TaNb₆Mo₃ [P2₁/m, No. 11] by DFT (r2SCAN) => unit-cell volume (20 atoms) 343.8 Å³
Pd₅Se₄ [P2₁/c, No. 14] by PET-OMAD-S (machine-learned potential) => unit-cell volume (18 atoms) 327.9 Å³, volume per atom 18.22 Å³
LiIr₂P₂ [P3₁21, No. 152] by DFT (r2SCAN) => unit-cell volume 253.9 Å³, number of formula units Z 3
KGaGeO₄ [I4̄, No. 82] by DFT (PBEsol) => unit-cell volume (Z = 2) 223.0 Å³, volume per atom 15.93 Å³
WP2Se7 [C2] by r2SCAN+rVV10 => unit-cell volume (80 atoms) 2192 Å³
beta-Ti by MEAM (force field) => unit-cell volume 35.29 Å³, number of atoms in the cell 2
MgCdSiGeO6 [R3] by DFT (PBEsol) => unit-cell volume (hexagonal axes) 283.9 Å³, number of formula units Z 3, volume per atom 9.463 Å³
Sc₂Ni₆Be₁₁ [R3̄m, No. 166] by DFT (r2SCAN) => unit-cell volume (hexagonal axes) 576.3 Å³, number of atoms in the cell 57
W₂CGe [R3̄m, No. 166] by DFT (PBEsol) => unit-cell volume (hexagonal axes, 12 atoms) 159.7 Å³
cubic SrZrO₃ [Pm3̄m, No. 221] by DFT (LDA) => unit-cell volume (5 atoms) 68.64 Å³
NaAu(CO₃)₂ [Cmme, No. 67] by DFT (r2SCAN) => unit-cell volume 725.6 Å³, number of formula units Z 4
Bi₄Ti₃O₁₂ [Cc, No. 9] by hybrid DFT (HSE06) => unit-cell volume (Z = 4) 982.7 Å³, volume per atom 12.93 Å³